Calculated properties

DFT-PBEsol gives monoclinic Hg₂Zn₆SeSTe₆ (space group Cm) a cell volume of 886.1 Å³ and a number of formula units Z of 2.